Computed values

Calculations on negative charge carriers (e⁻) in Ba<sub>3</sub>Sn<sub>2</sub>O<sub>7</sub> [Cmmm] with HSE06 with spin–orbit coupling yield a S at carrier concentration 1e+18 cm⁻³ and T = 600 K of -441 μV K⁻¹, a S at carrier concentration 1e+19 cm⁻³ and T = 600 K of -248 μV K⁻¹ and a S at carrier concentration 1e+20 cm⁻³ and T = 600 K of -90 μV K⁻¹.

With r2SCAN with spin–orbit coupling, we obtain for negative charge carriers (e⁻) in BaTiGe<sub>2</sub>O<sub>7</sub> [C2] (remark: The electrons are so heavy that they may hop rather than move in bands, which the calculation assumes) a S at carrier concentration 1e+18 cm⁻³ and T = 600 K of -803 μV K⁻¹, a S at carrier concentration 1e+19 cm⁻³ and T = 600 K of -605 μV K⁻¹, a S at carrier concentration 1e+20 cm⁻³ and T = 600 K of -406 μV K⁻¹ and a S at carrier concentration 1e+21 cm⁻³ and T = 600 K of -203 μV K⁻¹.

Calculations on negative charge carriers (e⁻) in ordered Mg<sub>0.25</sub>Hg<sub>0.75</sub>Te [I-42m] with HSE06 with spin–orbit coupling yield a S at carrier concentration 1e+18 cm⁻³ and T = 600 K of -232 μV K⁻¹ and a S at carrier concentration 1e+19 cm⁻³ and T = 600 K of -92 μV K⁻¹.

With HSE06 with spin–orbit coupling, we obtain for electrons in SrBiVO5 [P-1] a S at carrier concentration 1e+18 cm⁻³ and T = 600 K of -739 μV K⁻¹, a S at carrier concentration 1e+19 cm⁻³ and T = 600 K of -540 μV K⁻¹, a S at carrier concentration 1e+20 cm⁻³ and T = 600 K of -342 μV K⁻¹ and a S at carrier concentration 1e+21 cm⁻³ and T = 600 K of -147 μV K⁻¹.

With HSE06 with spin–orbit coupling, we obtain for holes in RhSi [P21/c] a S at carrier concentration 1e+18 cm⁻³ and T = 600 K of -6 μV K⁻¹, a S at carrier concentration 1e+19 cm⁻³ and T = 600 K of -5 μV K⁻¹, a S at carrier concentration 1e+20 cm⁻³ and T = 600 K of 6 μV K⁻¹ and a S at carrier concentration 1e+21 cm⁻³ and T = 600 K of 38 μV K⁻¹.

Calculations on negative charge carriers (e⁻) in Li<sub>3</sub>CuO<sub>3</sub> [P4<sub>2</sub>/mnm] with HSE06 with spin–orbit coupling yield a S at carrier concentration 1e+18 cm⁻³ and T = 600 K of -728 μV K⁻¹, a S at carrier concentration 1e+19 cm⁻³ and T = 600 K of -530 μV K⁻¹, a S at carrier concentration 1e+20 cm⁻³ and T = 600 K of -334 μV K⁻¹ and a S at carrier concentration 1e+21 cm⁻³ and T = 600 K of -151 μV K⁻¹.

With HSE06 with spin–orbit coupling, we obtain for electrons in AgGaSnTe4 [I-4] a S at carrier concentration 1e+18 cm⁻³ and T = 600 K of -488 μV K⁻¹, a S at carrier concentration 1e+19 cm⁻³ and T = 600 K of -295 μV K⁻¹, a S at carrier concentration 1e+20 cm⁻³ and T = 600 K of -146 μV K⁻¹ and a S at carrier concentration 1e+21 cm⁻³ and T = 600 K of -73 μV K⁻¹.

With HSE06 with spin–orbit coupling, we obtain for hole carriers in lithium hexathiohypodiphosphate [P-3m1] a S at carrier concentration 1e+18 cm⁻³ and T = 600 K of 618 μV K⁻¹, a S at carrier concentration 1e+19 cm⁻³ and T = 600 K of 420 μV K⁻¹, a S at carrier concentration 1e+20 cm⁻³ and T = 600 K of 228 μV K⁻¹ and a S at carrier concentration 1e+21 cm⁻³ and T = 600 K of 72 μV K⁻¹.

With r2SCAN with spin–orbit coupling, we obtain for hole carriers in CoSc<sub>7</sub>Cl<sub>12</sub> [R-3] (remark: The undoped crystal's own electrons and holes change the coefficient by 10 μV/K or more up to 10¹⁹ per cm³ at 300 K, up to 10²¹ at 600 K and up to 10²¹ at 900 K, and the second set's often at heavier doping and lower temperature too. Those values hang on the gap, and on giving electrons and holes the same relaxation time. r2SCAN usually makes a gap too narrow. HSE06 gives these bands a gap of 0.65 eV) a S at carrier concentration 1e+18 cm⁻³ and T = 600 K of 212 μV K⁻¹, a S at carrier concentration 1e+19 cm⁻³ and T = 600 K of 213 μV K⁻¹, a S at carrier concentration 1e+20 cm⁻³ and T = 600 K of 223 μV K⁻¹ and a S at carrier concentration 1e+21 cm⁻³ and T = 600 K of 178 μV K⁻¹.

Calculations on negative charge carriers (e⁻) in Nb<sub>4</sub>AlC<sub>3</sub> MAX phase with r2SCAN with spin–orbit coupling (remark: The undoped crystal's own electrons and holes change the coefficient by 10 μV/K or more up to 10²⁰ per cm³ at 300 K, up to 10²¹ at 600 K and up to 10²¹ at 900 K, and the second set's often at heavier doping and lower temperature too. Those values hang on the overlap, and on giving electrons and holes the same relaxation time. r2SCAN can close a real gap. HSE06 gives these bands no gap) yield a S at carrier concentration 1e+18 cm⁻³ and T = 600 K of -26 μV K⁻¹, a S at carrier concentration 1e+19 cm⁻³ and T = 600 K of -26 μV K⁻¹, a S at carrier concentration 1e+20 cm⁻³ and T = 600 K of -26 μV K⁻¹ and a S at carrier concentration 1e+21 cm⁻³ and T = 600 K of -26 μV K⁻¹.

With HSE06 with spin–orbit coupling, we obtain for holes in Cs2Pb(NO3)2Cl2 [I41/amd] a S at carrier concentration 1e+18 cm⁻³ and T = 600 K of 524 μV K⁻¹, a S at carrier concentration 1e+19 cm⁻³ and T = 600 K of 326 μV K⁻¹ and a S at carrier concentration 1e+20 cm⁻³ and T = 600 K of 133 μV K⁻¹.

With r2SCAN with spin–orbit coupling, we obtain for hole carriers in matlockite-type barium fluorochloride [P4/nmm] a S at carrier concentration 1e+18 cm⁻³ and T = 600 K of 773 μV K⁻¹, a S at carrier concentration 1e+19 cm⁻³ and T = 600 K of 575 μV K⁻¹, a S at carrier concentration 1e+20 cm⁻³ and T = 600 K of 379 μV K⁻¹ and a S at carrier concentration 1e+21 cm⁻³ and T = 600 K of 201 μV K⁻¹.